Al₃PtIrMo₃ [P3, trigonal], P3 order with 58% unlike pairs
functional: MACE-MPA-0 (machine-learned potential)
formation energy from the elements: -0.30 eV per atom

V₃S₄ [C2/m, monoclinic]
functional: r2SCAN
formation energy from the elements: -1.30 eV per atom

VSnF₄ [P2₁/c, monoclinic]
functional: r2SCAN+U+rVV10
formation energy from the elements: -2.67 eV per atom

MgPbBr₄ [P2/m, monoclinic]
functional: r2SCAN+rVV10
formation energy from the elements: -1.33 eV per atom

Fe₃CrAs₄ [Pm, monoclinic]
functional: r2SCAN
formation energy from the elements: -0.13 eV per atom

Sn₂AuNi [P3̄m1, trigonal]
functional: r2SCAN
formation energy from the elements: -0.20 eV per atom

PtRu₂W [P4/mmm, tetragonal]
functional: BEEF-vdW
formation energy from the elements: -0.15 eV per atom

SrAgO2 [C2/m]
functional: r2SCAN
formation energy from the elements: -1.65 eV per atom

Hg₃TeSe₂ [Cmc2₁, orthorhombic]
functional: r2SCAN
formation energy from the elements: -0.22 eV per atom

C16H32O4 [P-1]
functional: r2SCAN+rVV10
formation energy from the elements: -0.26 eV per atom

Ni₂IrGe₄ [R3̄m, rhombohedral]
functional: BEEF-vdW
formation energy from the elements: -0.19 eV per atom

Ba3ZnNp2O9 [P-3m1]
functional: r2SCAN
formation energy from the elements: -3.07 eV per atom